Computed values

At the r2SCAN meta-GGA level, In₂La₃Mg [P3̄m1, no. 164] shows a plasma energy ħω_p along a of 2.1 eV and a plasma energy along the c axis of 2.1 eV.
According to PET-MAD-S 1.6+D3(BJ) (machine-learned potential), ordered InAs₀.₂Sb₀.₈ [Cm, no. 8] has a lowest zone-centre optic mode frequency (negative when imaginary) of 41.26 cm-1.
According to r2SCAN+U, Ba₂Co₂LaO₈Ta [P2/m, no. 10] has an energy above the hull (EAH) of 16 meV per atom, a ρ of 7.26 g/cm³ and an energy of formation including the spin-orbit interaction of -2.826 eV per atom.
At the r2SCAN meta-GGA level, AgFe₂Ti₃ [P4/mmm, no. 123] shows a number of 3d electrons per titanium atom in filled states of 2.9, a DOS-weighted average of E − EF over occupied Ti 3d states of -1.97 eV, a number of 3d electrons per iron atom in filled states of 6.9, a DOS-weighted average of E − EF over occupied Fe 3d states of -2.12 eV, a number of 4d electrons per silver atom in filled states of 9.7 and a DOS-weighted average of E − EF over occupied Ag 4d states of -5.40 eV.
At the r2SCAN meta-GGA level, Ca3Zn2Ge3 [Cmcm] shows a mean Bader charge on calcium atoms of 1.36 e, a mean Bader charge on zinc atoms of -0.14 e and a mean Bader charge on germanium atoms of -1.26 e.
At the r2SCAN+U level, La₂MoO₆Zn [P1̄, no. 2] shows a theoretical direct band gap of 1.71 eV.
According to r2SCAN meta-GGA, Pd₅RhTi₆ [Immm, no. 71] has a formation enthalpy of -0.58 eV per atom.
According to r2SCAN+rVV10 with HSE06 band edges, Sn(101) (I4₁/amd) on a Ca₂Sn(100) (Pnma) substrate (remark: this method failed a lab check: a barrier's change between two metals on one substrate) has a Schottky barrier height for electrons of 0.386 eV and a Schottky barrier height for holes of -0.00658 eV.